Task: estimate the r2SCAN result for a Cr₃Ge/diamond(111) stack.
Answer: areal energy density of the interface 3.85 J m-2

Q: What does r2SCAN give for a NiB/SiGe(001) stack?
A: The areal energy density of the interface is 0.59 J m-2.

Task: estimate the r2SCAN result for a ZrMo₂/H-terminated diamond(001) stack.
Answer: areal energy density of the interface 2.62 J m-2

Q: What does r2SCAN give for a TaPt₂/Ge(001) stack?
A: The areal energy density of the interface is 1.07 J m-2.